Ba4Ca2NdAgHf8O24 in Pmm2 was studied in r²SCAN, where its density equals 8.11 g/cc and its E_hull (compound itself excluded from the hull) equals 52 meV/atom.
Co₈₆Nb₁₄ glass was studied in r²SCAN (remark: a learned potential made the glass; some cells are partly ordered), where its density equals 8.91 g/cc.
Within r2SCAN+U, orthorhombic Ni₂Lu₂O₇ in Imma is found to have a density of 8.47 g/cc and an E_hull (compound itself excluded from the hull) of 98 meV/atom.
Within r2SCAN+rVV10, orthorhombic MoTe in Pnma is found to have a density of 9.43 g/cc, an E_hull (compound itself excluded from the hull) of 439 meV/atom, an E_coh per atom of 4.07 eV per atom and an electronic density of states at the Fermi level N(E_F) of 0.77 per eV per atom.